1. orthorhombic Ga$_5$Ru$_6$V [Immm, #71]: r²SCAN elastic constant (C44) 118 GPa, elastic constant (C55) 91.0 GPa, elastic constant (C66) 118 GPa
2. C14H7NaO8 [P-1]: r²SCAN+rVV10 elastic constant (C44) 23.0 GPa, elastic constant (C55) 14.9 GPa, elastic constant (C66) 9.4 GPa, elastic constant (C14) 6.8 GPa, elastic constant (C15) -4.5 GPa, elastic constant (C16) -0.8 GPa
3. trigonal IrInLaO$_6$ [P$\bar{3}$1c, #163]: r²SCAN elastic constant (C11) 226 GPa, elastic constant (C12) 131 GPa, elastic constant (C13) 98.0 GPa, elastic constant (C33) 137 GPa, elastic constant (C44) 53.3 GPa, elastic constant (C15) 15.7 GPa
4. Li3(TeO3)(OH) [P21/m]: r²SCAN+rVV10 elastic constant (C11) 97.8 GPa, elastic constant (C12) 39.6 GPa, elastic constant (C13) 9.6 GPa, elastic constant (C22) 94.6 GPa, elastic constant (C23) 16.6 GPa, elastic constant (C33) 38.8 GPa
5. orthorhombic AgFeSe$_2$O$_6$ [Pna2$_1$, #33]: r²SCAN+U and HSE06 elastic constant (C11) 80.2 GPa, elastic constant (C12) 44.7 GPa, elastic constant (C13) 45.7 GPa, elastic constant (C22) 129 GPa, elastic constant (C23) 31.4 GPa, elastic constant (C33) 63.3 GPa
6. monoclinic SnPdCa$_2$O$_6$ [P2$_1$/c, #14]: r²SCAN elastic constant (C44) 86.8 GPa, elastic constant (C55) 64.8 GPa, elastic constant (C66) 93.7 GPa, elastic constant (C15) -4.7 GPa, elastic constant (C25) -2.0 GPa, elastic constant (C35) 9.6 GPa
7. tetragonal InZr$_6$Mg [P4/mmm, #123]: r²SCAN elastic constant (C11) 136 GPa, elastic constant (C12) 67.6 GPa, elastic constant (C13) 67.9 GPa, elastic constant (C33) 135 GPa, elastic constant (C44) 63.7 GPa, elastic constant (C66) 62.7 GPa
8. monoclinic Sn$_2$Cr$_3$Mn$_3$O$_{16}$ [Cm, #8]: r²SCAN+U elastic constant (C46) -2.6 GPa
9. monoclinic Mn$_2$Sc$_2$Si$_2$C [C2/m, #12]: r²SCAN elastic constant (C11) 270 GPa, elastic constant (C12) 99.0 GPa, elastic constant (C13) 60.5 GPa, elastic constant (C22) 204 GPa, elastic constant (C23) 106 GPa, elastic constant (C33) 237 GPa
10. orthorhombic Ga$_8$Pt$_2$Co$_3$ [Cmmm, #65]: r²SCAN elastic constant (C44) 56.8 GPa, elastic constant (C55) 49.6 GPa, elastic constant (C66) 56.3 GPa
11. triclinic copper(II) tungstate [P$\bar{1}$, #2]: r²SCAN elastic constant (C44) 41.6 GPa, elastic constant (C55) 16.2 GPa, elastic constant (C66) 37.8 GPa, elastic constant (C14) -5.5 GPa, elastic constant (C15) -3.7 GPa, elastic constant (C16) -20.3 GPa
12. monoclinic chromium orthovanadate [C2/m, #12]: r²SCAN+U elastic constant (C44) 52.9 GPa, elastic constant (C55) 63.0 GPa, elastic constant (C66) 64.0 GPa, elastic constant (C15) 2.7 GPa, elastic constant (C25) -3.2 GPa, elastic constant (C35) 8.9 GPa